Compound & Symmetry & Case & Theory & Result \\
\hline
CsZnAs & Imma & gap: HSE06, wavelength: 589, thickness: 500 & r2SCAN with independent particles and HSE06's gap, where absorption reaches 1 per μm & photon energy at which the absorption coefficient reaches 1 μm⁻¹ 1.76 eV \\
Rb2BeSiO4 & C2 & - & DFT-r2SCAN & atomic volume 16.2 Å³/atom \\